Q: What does r2SCAN meta-GGA give for V$_2$Be$_3$Si (space group R$\bar{3}$m, #166)?
A: The density ρ is 4.28 g cm⁻³, the E$_{hull}$ (compound itself excluded from the hull) is 6 meV atom⁻¹, the cohesive energy (E$_{coh}$) is 4.69 eV per atom and the total DOS at the Fermi energy is 0.10 per eV per atom.